DFT results

When gallium orthotantalate in P2<sub>1</sub>2<sub>1</sub>2, No. 18 is calculated with HSE, the density is 8.073 g/cm³ and the mean distance to the nearest neighbour is 1.938 Å.

When AgCuK4As2 in C2/m (at 300 K) is calculated with r²SCAN+rVV10, the lattice thermal conductivity is 1.4 W/(m K), the isotopically pure lattice thermal conductivity is 1.4 W/(m K), the lattice thermal conductivity in 100 nm grains is 1.2 W/(m K), the lattice thermal diffusivity is 0.98 mm²/s, the isochoric heat capacity is 1.44 MJ/(m³ K) and the heat capacity weighted anharmonic linewidth percent of frequency is 3.3.

When titanium monosulphide in Pnma, No. 62 is calculated with r²SCAN, the elastic constant (C11) is 234 GPa, the elastic constant (C12) is 99.8 GPa, the elastic constant (C13) is 124 GPa, the elastic constant (C22) is 218 GPa, the elastic constant (C23) is 66.0 GPa and the elastic constant (C33) is 180 GPa.

When Ba<sub>8</sub>Sr<sub>6</sub>Ir in R-3, No. 148 is calculated with r²SCAN, the net spin moment (with spin-orbit coupling) is 1.03 μB per formula unit.

We ran r²SCAN+rVV10 on LaScSe<sub>3</sub> in Pnma, No. 62 and found that its elastic constant (C11) is 87.2 GPa, its elastic constant (C12) is 55.1 GPa, its elastic constant (C13) is 50.4 GPa, its elastic constant (C22) is 125 GPa, its elastic constant (C23) is 49.8 GPa and its elastic constant (C33) is 127 GPa.

We ran r²SCAN with HSE06 band edges on an oxygen self-interstitial in β-hafnium molybdate in C2/c, No. 15 (in the growth that favours it most) and found that its formation energy with Fermi level in mid gap is 2.37 eV.

When the complex formed by gallium-site beryllium and gallium-site copper in zinc blende gallium monoarsenide in F-43m, No. 216 is calculated with r²SCAN, the transition level above valence band (0/-1) is 0.12 eV, the transition level above valence band (-1/-2) is 0.34 eV and the transition level above valence band (-2/-3) is 0.69 eV.

We ran r²SCAN on Y<sub>2</sub>ScNi in Pnma, No. 62 and found that its nearest neighbours (Sc–Ni) is 2.56 Å and its nearest neighbours (Y–Ni) is 2.79 Å.

We ran r²SCAN+SOC on hexagonal tungsten silicide (remark: The undoped crystal's own electrons and holes change the coefficient by 10 μV/K or more up to 10¹⁹ per cm³ at 300 K, up to 10²⁰ at 600 K and up to 10²⁰ at 900 K, and the second set's often at heavier doping and lower temperature too. Those values, of which some even have their sign reversed, hang on the gap, and on giving electrons and holes the same relaxation time. HSE06 gives these bands a gap of 0.41 eV) and found that its undoped Seebeck coefficient (300 K) is -17 μV/K, its undoped Seebeck coefficient (600 K) is -11 μV/K and its undoped Seebeck coefficient (900 K) is 6 μV/K.

When Ba<sub>2</sub>PtO<sub>4</sub> in I4<sub>1</sub>/acd, No. 142 is calculated with r²SCAN, the electron mass (in the ab plane) is 1.6 m_e and the electron mass (along c) is 9.4 m_e.

When In<sub>3</sub>AlNP<sub>3</sub> in Cm, No. 8 (+3.6% shear strain between [001] and [010]) is calculated with MACE-MPA-0 (machine-learned potential), the lowest optical phonon at the zone centre (negative if imaginary) is 57.62 cm⁻¹.

When nitrate of potash phase IV in Pnma, No. 62 is calculated with r²SCAN+SOC, the valence spin splitting is 0.00 meV, the valence spin splitting coefficient α is 0.00 eV Å, the conduction spin splitting is 0.00 meV and the conduction spin splitting coefficient α is 0.00 eV Å.

When DyPo in Fm-3m, No. 225 is calculated with r²SCAN+rVV10 (remark: has imaginary modes; without LO-TO splitting), the highest zone-center phonon is 129 cm⁻¹.

We ran r²SCAN+rVV10 on IrSBr in Pmmn, No. 59 and found that its computed band gap is 0.31 eV.

When Na<sub>6</sub>AlF<sub>12</sub> in R-3, No. 148 is calculated with r²SCAN, the nearest neighbours (Al–F) is 1.82 Å, the nearest neighbours (F–F) is 1.98 Å and the nearest neighbours (Na–F) is 2.24 Å.

When FePtSb<sub>6</sub> in C2/m, No. 12 is calculated with r²SCAN+SOC, the valence spin splitting is 0.00 meV, the valence spin splitting coefficient α is 0.00 eV Å, the conduction spin splitting is 0.00 meV and the conduction spin splitting coefficient α is 0.00 eV Å.

When Zn<sub>2</sub>MnCl<sub>6</sub> in C2/c, No. 15 is calculated with r²SCAN+U+rVV10 shifted to the HSE06 gap, the onset of direct absorption at 1 per μm is 5.37 eV, the computed onset above band gap is 0.41 eV, the onset of direct absorption at 10 per μm is 6.06 eV, the direct absorption at 589 nm is 0.00 per μm and the efficiency of an ideal solar cell 0.5 μm thick by direct absorption is 0.0 %.

When Hf3NbCo8 in R3m is calculated with r²SCAN, the shear modulus is 87.2 GPa, the Young's modulus is 227 GPa, the Poisson ratio is 0.30, the density is 11.3 g/cm³, the hydrostatic bulk modulus is 190 GPa and the universal anisotropy index is 0.24.

When Co(0001) on Mg2SiO4(100) (olivine structure) is calculated with r²SCAN+rVV10 with HSE06 band edges, the electron barrier is 3.63 eV.

We ran r²SCAN+U on Al<sub>2</sub>Mo<sub>4</sub>O<sub>9</sub> in P321, No. 150 and found that its density is 6.02 g/cm³ and its energy above competing phases is 38 meV/atom.

When Ba<sub>3</sub>ZnON<sub>2</sub> in P4/mmm, No. 123 is calculated with r²SCAN, the bulk over shear modulus is 2.16, the longitudinal sound speed is 4.30 km/s, the transverse sound speed is 2.30 km/s, the mean sound speed is 2.57 km/s, the Debye temperature is 273 K and the minimum lattice thermal conductivity is 0.63 W/(m K).

When a (10-14) slab of BaTa<sub>2</sub>V<sub>2</sub>O<sub>11</sub> in R-3m, No. 166 (a half-occupied layer of Ta<sub>2</sub>O<sub>6</sub> termination above V) is calculated with r²SCAN, the surface energy is 0.75 J/m².

We ran r²SCAN on Ba<sub>2</sub>AuZn<sub>3</sub>Al<sub>4</sub> in P-4m2, No. 115 and found that its mean Bader charge (Ba) is 1.20 e, its mean Bader charge (Au) is -1.93 e, its mean Bader charge (Zn) is -0.92 e and its mean Bader charge (Al) is 0.57 e.

When a (100) slab of L12 scandium trialuminide is calculated with r²SCAN, the surface energy is 1.44 J/m².